Calculated properties

Nb2Zn3Ga3 (Pmmm) | r2SCAN | energy above hull 31 meV/atom | cohesive energy 3.52 eV/atom | states at Fermi level 0.30 per eV per atom | unenhanced Sommerfeld coefficient 5.76 mJ/(mol K²) | density 8.12 g/cm³
Ca₃Zn₃In (C2/m) | r2SCAN | energy above hull 57 meV/atom | cohesive energy 2.20 eV/atom | states at Fermi level 0.64 per eV per atom | unenhanced Sommerfeld coefficient 10.57 mJ/(mol K²) | density 4.03 g/cm³
Au₄Ga₂Sn (R3̄m) | r2SCAN | energy above hull 62 meV/atom | cohesive energy 3.34 eV/atom | states at Fermi level 0.37 per eV per atom | unenhanced Sommerfeld coefficient 6.09 mJ/(mol K²) | density 12.14 g/cm³ | formation energy with spin-orbit coupling -0.116 eV/atom
Mn₃Fe₃Si₂ (R3m) | r2SCAN | energy above hull 73 meV/atom | cohesive energy 4.32 eV/atom | states at Fermi level 0.50 per eV per atom | unenhanced Sommerfeld coefficient 9.36 mJ/(mol K²) | density 6.77 g/cm³
Cd4ZnO5 (R3m) | r2SCAN | vibrational entropy (50 K) 44 J/(mol K) | vibrational entropy (100 K) 106 J/(mol K) | vibrational entropy (200 K) 207 J/(mol K) | vibrational entropy (298 K) 285 J/(mol K) | vibrational entropy (600 K) 444 J/(mol K) | vibrational entropy (1000 K) 567 J/(mol K)
Mg₃Pd₁₂Au (P4/mmm) | r2SCAN | energy above hull 17 meV/atom | cohesive energy 3.98 eV/atom | states at Fermi level 0.94 per eV per atom | unenhanced Sommerfeld coefficient 35.5 mJ/(mol K²) | density 10.52 g/cm³ | formation energy with spin-orbit coupling -0.369 eV/atom
Y₂AuZn₇ (P4̄m2) | r2SCAN | energy above hull 47 meV/atom | cohesive energy 2.60 eV/atom | states at Fermi level 0.51 per eV per atom | unenhanced Sommerfeld coefficient 11.9 mJ/(mol K²) | density 7.67 g/cm³ | formation energy with spin-orbit coupling -0.410 eV/atom
Re₂O₅(SO₄)₂ (Pba2) | r²SCAN+rVV10 | vibrational entropy (50 K) 37 J/(mol K) | vibrational entropy (100 K) 94 J/(mol K) | vibrational entropy (200 K) 209 J/(mol K) | vibrational entropy (298 K) 308 J/(mol K) | vibrational entropy (600 K) 532 J/(mol K) | vibrational entropy (1000 K) 728 J/(mol K)
CsCl-type rhodium aluminide (RhAl) | PET-OMAD-S (machine-learned potential) | mean linear thermal expansion coefficient at 300 K 9.498 10⁻⁶/K | mean Grüneisen parameter at 300 K 1.915 | heat capacity at constant pressure at 300 K 45.40 J/(mol K) | entropy at 298.15 K 51.02 J/(mol K)
WPt₂Cu (P4/mmm) | r2SCAN | energy above hull 1 meV/atom | cohesive energy 6.07 eV/atom | states at Fermi level 0.46 per eV per atom | unenhanced Sommerfeld coefficient 4.36 mJ/(mol K²) | density 18.42 g/cm³ | formation energy with spin-orbit coupling -0.250 eV/atom
Ir, (0001) film, about 13 Å thick, with Pd for the outermost Ir | PBEsol+DMFT | electronic heat capacity coefficient γ 2.573 mJ/(mol K²)
BaYSe₂ (R3m) | r²SCAN+rVV10 | energy above hull 74 meV/atom | cohesive energy 5.14 eV/atom | states at Fermi level 0.60 per eV per atom | unenhanced Sommerfeld coefficient 5.64 mJ/(mol K²) | density 5.53 g/cm³
Sr2SnTeSe5 (Cmc21) | r²SCAN+rVV10 | energy above hull 119 meV/atom | cohesive energy 3.72 eV/atom | states at Fermi level 0.11 per eV per atom | unenhanced Sommerfeld coefficient 2.43 mJ/(mol K²) | density 5.19 g/cm³ | formation energy with spin-orbit coupling -1.119 eV/atom
Fe₃GaSn₂ (P6/mmm) | r²SCAN, quasi-harmonic to first order, at constant pressure, with the electrons' part, if any | heat capacity at constant pressure at 300 K by r2SCAN 144.6 J/(mol K)
LiTiO₂ (I4₁/amd) | PBEsol, harmonic, at constant volume | harmonic heat capacity at 298 K by PBEsol 74.0 J/(mol K)
Ba₂CuUO₆ (I4/m) | r2SCAN | vibrational entropy (50 K) 30 J/(mol K) | vibrational entropy (100 K) 90 J/(mol K) | vibrational entropy (200 K) 195 J/(mol K) | vibrational entropy (298 K) 274 J/(mol K) | vibrational entropy (600 K) 433 J/(mol K) | vibrational entropy (1000 K) 557 J/(mol K)
Ca3ZrSi2O9 (P21/c) | r2SCAN | isochoric heat capacity (50 K) 36 J/(mol K) | isochoric heat capacity (100 K) 110 J/(mol K) | isochoric heat capacity (200 K) 213 J/(mol K) | isochoric heat capacity (298 K) 268 J/(mol K) | isochoric heat capacity (600 K) 336 J/(mol K) | isochoric heat capacity (1000 K) 358 J/(mol K)
Al₃P₂As (Imm2) | PBEsol | lowest optical phonon at the zone centre (negative if imaginary) 105.7 cm⁻¹ | mean electronic relative permittivity 8.733 | mean linear thermal expansion coefficient at 300 K 3.176 10⁻⁶/K | mean Grüneisen parameter at 300 K 0.472 | heat capacity at constant pressure at 300 K 126.96 J/(mol K) | entropy at 298.15 K 140.52 J/(mol K)
Ti₄MoCo (Amm2), double counting: fixed, bands: pbesol, kelvin: 600 | PBEsol+DMFT at 600 K with a fixed double counting | magnetic ions' share of the states at the poorer edge of the gap by DMFT, taken as 0 if there is no gap or a wide band sets it 0.00 % | electronic heat capacity coefficient by DMFT 16.74 mJ/(mol K²)
MnRh₂Pt (I4̄m2) | r2SCAN | energy above hull 50 meV/atom | cohesive energy 5.28 eV/atom | states at Fermi level 0.78 per eV per atom | unenhanced Sommerfeld coefficient 7.36 mJ/(mol K²) | density 13.34 g/cm³ | formation energy with spin-orbit coupling -0.327 eV/atom
Mg4In2Bi (Cmcm) | r2SCAN | energy above hull 127 meV/atom | cohesive energy 2.06 eV/atom | states at Fermi level 0.37 per eV per atom | unenhanced Sommerfeld coefficient 6.02 mJ/(mol K²) | density 5.05 g/cm³ | formation energy with spin-orbit coupling -0.067 eV/atom
VFe2Pt2 (C2/m) | PBEsol+DMFT | electronic heat capacity coefficient γ 50.50 mJ/(mol K²)
CuIn₂S₄ (I4̄) | r2SCAN | energy above hull 101 meV/atom | cohesive energy 3.47 eV/atom | states at Fermi level 0.75 per eV per atom | unenhanced Sommerfeld coefficient 12.32 mJ/(mol K²) | density 4.27 g/cm³
glassy Si₀.₈₁La₀.₁₉O₁.₄₈N₀.₂₈ | r²SCAN+rVV10 (remark: a learned potential made the glass) | vibrational entropy at 300 K 1.86 k_B per atom | zero-point energy 96.8 meV/atom